Computed values

Within r²SCAN, B4Ir4Pr [#86] is found to have an energy of formation of -0.6 eV per atom.

LaMnNiO6Y [#7] was studied in r²SCAN, where its energy of formation equals -2.8 eV per atom.

Hf2ZrTaN4 [I-4m2] was studied in PBEsol, where its energy of formation equals -1.7 eV per atom.

Within r²SCAN, BaYCuSe3 [Cmcm] is found to have an energy of formation of -1.8 eV per atom.

Within r2SCAN+rVV10, TlPSe2S [Cmmm] is found to have an energy of formation of -0.2 eV per atom.

Within r²SCAN, As2BeGe [#122] is found to have an energy of formation of -0.2 eV per atom.

Within PBE, YInN2 [R-3m] (remark: doubtful: it includes the strain energy of another functional's geometry) is found to have an energy of formation of -0.7 eV per atom.

BiS4Ta2 [#166] was studied in PBEsol, where its energy of formation equals -1.0 eV per atom.

RbFeBeAs2 [Cmme] was studied in r2SCAN+rVV10, where its energy of formation equals -0.4 eV per atom.

B2IrNb2 [#128] was studied in PBE, where its energy of formation equals -0.7 eV per atom.

B2H2O7P2 [#18] was studied in r²SCAN, where its energy of formation equals -2.0 eV per atom.

SrCa3Zn2N4 [Amm2] was studied in optB88-vdW (remark: doubtful: it includes the strain energy of another functional's geometry), where its energy of formation equals -0.9 eV per atom.

Ag4Lu [#87] was studied in r²SCAN, where its energy of formation equals -0.2 eV per atom.

Within r²SCAN, Ba2CeSbO6 [C2/m] is found to have an energy of formation of -2.9 eV per atom.

celestine (SrSO4) [Pnma] was studied in r²SCAN, where its energy of formation equals -2.4 eV per atom. Experiment gives SrSO4 (Pnma) a formation enthalpy of -345.3 kcal/mol (celestite, 298 K).

NiTeO3·H2O [#40] was studied in r2SCAN+U, where its energy of formation equals -1.2 eV per atom.

Within PBEsol, MoN2Ti [#194] is found to have an energy of formation of -1.1 eV per atom.

Within r²SCAN, CaO4SrTi [#39] is found to have an energy of formation of -3.3 eV per atom.

MoAl2 [P6222] was studied in r²SCAN, where its energy of formation equals -0.2 eV per atom.

Within r2SCAN+U, CrNiO5Si [#15] is found to have an energy of formation of -2.1 eV per atom.

Al4SbP3 [P-43m] was studied in PBE+D3(BJ), where its energy of formation equals -0.4 eV per atom.

Within r²SCAN, Cl11Cu2Li7 [#2] is found to have an energy of formation of -1.6 eV per atom.

thallium hexachlorostannate [#225] was studied in r2SCAN+rVV10, where its energy of formation equals -1.3 eV per atom.

P2S6Zr [#146] was studied in r²SCAN, where its energy of formation equals -0.8 eV per atom.